Calculated properties

WFeGe (space group F-43m, #216); DFT-r2SCAN; volume of the unit cell: 174.6 Å³; number of atoms in the cell: 12
TiSi3O8 (space group Immm, #71); MACE-MPA-0 (machine-learned potential); volume of the unit cell (Z = 2): 208.5 Å³
TaVFe (space group P4/nbm, #125); DFT-HSE06; volume of the unit cell: 337.1 Å³; number of atoms in the cell: 24
Li4CdGeO4 (space group C2/m, #12); DFT-PBEsol; volume of the unit cell (Z = 2): 214.1 Å³
La2Au6Si (space group P-3m1); DFT-PBEsol; volume of the unit cell (Z = 1): 184.7 Å³
ZnCdO2 (space group P4/mmm, #123); DFT-r2SCAN; volume of the unit cell (4 atoms): 46.28 Å³
Ba2Fe3PdAs4 (space group P42/mcm, #132); DFT-r2SCAN; volume of the unit cell: 432.8 Å³; number of atoms in the cell: 20; volume per atom: 21.64 Å³
CoSc2VN4 (space group P1, #1); DFT-r2SCAN; volume of the unit cell (32 atoms): 333.8 Å³; volume per atom: 10.43 Å³
Rb2Pt3S4 (space group Fmmm, #69); r2SCAN+rVV10; volume of the unit cell (36 atoms): 878.8 Å³; volume per atom: 24.41 Å³
Hg3InAsSCl4 (space group P63mc, #186); r2SCAN+rVV10; volume of the unit cell (Z = 2): 551.8 Å³
Ti2N2O (space group Cmc21, #36); DFT-r2SCAN; volume of the unit cell (20 atoms): 327.1 Å³
InGa4As5 (space group Imm2, #44); SevenNet-l3i5 (machine-learned potential); volume of the unit cell: 498.1 Å³; number of formula units Z: 2
AlB2N2P (space group P-6m2, #187); DFT (LDA); volume of the unit cell: 152.0 Å³; number of formula units Z: 2
LiO (space group Fm-3m, #225); DFT-PBEsol; volume of the unit cell (8 atoms): 64.09 Å³; volume per atom: 8.011 Å³
HfTiNb2Ge2 (space group I4mm); PET-OMat-S (machine-learned potential); volume of the unit cell: 215.0 Å³; number of formula units Z: 2; volume per atom: 17.92 Å³
BaPd2O4 (space group P21/m, #11); DFT-HSE06; volume of the unit cell: 202.3 Å³; number of formula units Z: 2
defect chalcopyrite CdIn2Se4 (space group I-4, #82); r2SCAN+rVV10; volume of the unit cell (14 atoms): 400.0 Å³
Cu2Ga2O5 (space group P-1, #2); DFT-r2SCAN; volume of the unit cell: 95.94 Å³; number of formula units Z: 1
Cd2Ge3 (space group C2/m, #12); DFT-HSE06; volume of the unit cell: 210.0 Å³; number of formula units Z: 2
WCr2PtN (space group P4/mmm, #123); DFT-PBEsol; volume of the unit cell (Z = 1): 59.56 Å³; volume per atom: 11.91 Å³
CsLa2AgS4 (space group Cmcm); r2SCAN+rVV10; volume of the unit cell: 898.9 Å³; number of formula units Z: 4
TaNbN2 (space group Pmmn); r2SCAN+rVV10; volume of the unit cell: 85.37 Å³; number of formula units Z: 2
Ag3BO3 (space group R-3c, #167); r2SCAN+rVV10; volume of the unit cell (hexagonal axes, 84 atoms): 1111 Å³
MgP2O6 (space group P-31m, #162); r2SCAN+D3(BJ)-ATM; volume of the unit cell (Z = 1): 77.29 Å³; volume per atom: 8.588 Å³